Simulation summary

| Crystal | Space group | Functional | Remark | Result |
|---|---|---|---|---|
| Pt2 S5 Se1 Zr1 | #156 | rVV10 | - | volume of the unit cell 187.1 Å³; number of atoms in the cell 9 |
| Fe2 Pd1 Ti3 | #123 | MACE-MPA-0 (machine-learned potential) | - | unit cell volume (Z = 1) 83.17 Å³ |
| TiWSi4 | Amm2 | PET-OMAD-S (machine-learned potential) | - | volume of the unit cell (12 atoms) 165.4 Å³ |
| C₄H₁₀N₄Se₂ | #14 | r2SCAN+D3(BJ)-ATM | - | unit cell volume (40 atoms) 421.5 Å³; volume per atom 10.54 Å³ |
| TeBr2 | P42/mnm | DFT (LDA) | - | unit cell volume 222.7 Å³; number of formula units Z 2 |
| I5 La2 | #11 | r2SCAN+rVV10 | - | unit-cell volume 560.1 Å³; number of atoms in the cell 14 |
| As1 Rb1 Te1 Zn2 | #123 | DFT-HSE06 | - | unit cell volume (10 atoms) 277.7 Å³ |
| Be1 Ca1 H1 Sb1 | #156 | r2SCAN+SOC | - | volume of the unit cell 69.68 Å³; number of formula units Z 1 |
| Ag4 As1 K4 P3 Rb4 | #8 | PET-OMAD-S+D3(BJ) (machine-learned potential) | - | volume of the conventional unit cell (32 atoms) 862.9 Å³; volume per atom 26.97 Å³ |
| Ba1 Nb1 O8 P2 | #12 | r2SCAN+rVV10 | - | unit cell volume (Z = 2) 342.4 Å³; volume per atom 14.27 Å³ |
| Ge2 In1 Li1 P4 | #82 | DFT-HSE06 | - | unit-cell volume 342.2 Å³; number of atoms in the cell 16 |
| Cs1 Ge3 Rh4 | #129 | r2SCAN+rVV10 | - | unit cell volume (Z = 2) 335.0 Å³ |
| Ag3 Ga2 P3 | #115 | r2SCAN+rVV10 | - | conventional cell volume 147.8 Å³; number of atoms in the cell 8 |
| Mg1 O2 Sn1 | #129 | MACE-MPA-0 (machine-learned potential) | doubtful: it relaxed to a cell whose proportions differ from the given one's by over 8% | volume of the conventional unit cell (8 atoms) 127.3 Å³; volume per atom 15.92 Å³ |
| Ba2 F1 N1 | #166 | DFT-HSE06 | - | cell volume V (hexagonal axes) 276.0 Å³; number of formula units Z 3 |
| Al1 Ga3 Mg2 Te8 | #5 | DFT-r2SCAN | - | cell volume (28 atoms) 916.2 Å³; volume per atom 32.72 Å³ |
| Co2ZrO6 | P-31m | DFT-r2SCAN | - | volume of the unit cell (Z = 1) 89.73 Å³ |
| I3 Pb1 Rb1 | #63 | DFT-PBEsol | - | conventional cell volume (Z = 4) 849.7 Å³ |
| Co1 F6 Fe1 | #2 | r2SCAN+U | - | cell volume V 202.7 Å³; number of formula units Z 2 |
| In1 N2 Sc1 | #141 | DFT-PBEsol | - | conventional cell volume 190.8 Å³; number of formula units Z 4 |
| MgGeO₃ ilmenite | - | DFT (LDA) | - | unit cell volume (hexagonal axes, 30 atoms) 286.0 Å³ |
| Ni3 Sn1 | #139 | DFT-PBEsol | - | unit-cell volume (Z = 2) 99.54 Å³ |
| Cl6 K2 Mo1 | #139 | r2SCAN+U+rVV10 | - | unit cell volume 466.9 Å³; number of formula units Z 2 |
| H3 Sn1 Ti2 | #139 | DFT-r2SCAN | - | conventional cell volume 258.7 Å³; number of formula units Z 4 |